DFT results

r²SCAN+rVV10 gives C₁₁H₁₂ClNO₄S in P-1 a Bader partial charge averaged over C sites of 0.25 e, a Bader partial charge averaged over H sites of 0.07 e, a Bader partial charge averaged over O sites of -1.26 e, a Bader partial charge averaged over N sites of -1.41 e, a Bader partial charge averaged over S sites of 3.08 e and a Bader partial charge averaged over Cl sites of -0.26 e.
r2SCAN meta-GGA gives Li4 Mg1 O8 Rh3 in R-3m a Bader partial charge averaged over Li sites of 0.91 e, a Bader partial charge averaged over Mg sites of 1.75 e, a Bader partial charge averaged over Rh sites of 1.38 e and a Bader partial charge averaged over O sites of -1.19 e.
r2SCAN meta-GGA predicts that Bi4 O11 V2 in P2₁/c has a Bader partial charge averaged over Bi sites of 2.01 e, a Bader partial charge averaged over V sites of 2.26 e and a Bader partial charge averaged over O sites of -1.14 e.
r2SCAN meta-GGA gives Mg4 Ni1 Pt15 in P4/mmm a Bader partial charge averaged over Mg sites of 1.66 e, a Bader partial charge averaged over Ni sites of 0.54 e and a Bader partial charge averaged over Pt sites of -0.48 e.
r²SCAN+rVV10 gives C₁₂H₁₄N₂OS in P-1 a Bader partial charge averaged over C sites of 0.22 e, a Bader partial charge averaged over H sites of 0.08 e, a Bader partial charge averaged over O sites of -1.24 e, a Bader partial charge averaged over N sites of -1.33 e and a Bader partial charge averaged over S sites of 0.12 e.
r2SCAN meta-GGA predicts that ε-Bi₂O₃ has a Bader partial charge averaged over Bi sites of 1.85 e and a Bader partial charge averaged over O sites of -1.23 e.
r²SCAN+rVV10 gives Eu3 Ga1 Na3 Sb4 in P6₃mc a Bader partial charge averaged over Na sites of 0.80 e, a Bader partial charge averaged over Eu sites of 1.28 e, a Bader partial charge averaged over Ga sites of 0.15 e and a Bader partial charge averaged over Sb sites of -1.60 e.
r2SCAN meta-GGA gives Cs1 I1 O3 in Pmn2₁ a Bader partial charge averaged over Cs sites of 0.89 e, a Bader partial charge averaged over I sites of 2.63 e and a Bader partial charge averaged over O sites of -1.17 e.
r²SCAN+U+rVV10 predicts that Rb2TlVI6 in R-3 has a Bader partial charge averaged over Rb sites of 0.85 e, a Bader partial charge averaged over Tl sites of 0.59 e, a Bader partial charge averaged over V sites of 1.46 e and a Bader partial charge averaged over I sites of -0.63 e.
r2SCAN meta-GGA predicts that Cu1 Mg2 in Fddd has a Bader partial charge averaged over Mg sites of 1.33 e and a Bader partial charge averaged over Cu sites of -2.67 e.
r²SCAN+rVV10 predicts that C₁₈H₂₀Cu₂I₂N₂O₄S₂ in P-1 has a Bader partial charge averaged over I sites of -0.44 e.
r2SCAN meta-GGA predicts that SrCaOTe in P4/nmm has a Bader partial charge averaged over Sr sites of 1.47 e, a Bader partial charge averaged over Ca sites of 1.54 e, a Bader partial charge averaged over O sites of -1.53 e and a Bader partial charge averaged over Te sites of -1.48 e.
r2SCAN meta-GGA predicts that Al1 Cu6 Sr1 in Immm has a Bader partial charge averaged over Sr sites of 1.42 e, a Bader partial charge averaged over Cu sites of -0.48 e and a Bader partial charge averaged over Al sites of 1.46 e.
r2SCAN meta-GGA predicts that O8 S2 Zr1 in Pnma has a Bader partial charge averaged over Zr sites of 2.87 e, a Bader partial charge averaged over S sites of 4.16 e and a Bader partial charge averaged over O sites of -1.40 e.
r2SCAN meta-GGA gives Fe3 Hf1 Ti2 in P4/mmm a Bader partial charge averaged over Hf sites of 1.29 e, a Bader partial charge averaged over Ti sites of 1.29 e and a Bader partial charge averaged over Fe sites of -1.29 e.
r2SCAN meta-GGA predicts that Ga1 Ge1 Sn2 in I-42d has a Bader partial charge averaged over Ga sites of 0.00 e, a Bader partial charge averaged over Sn sites of 0.18 e and a Bader partial charge averaged over Ge sites of -0.35 e.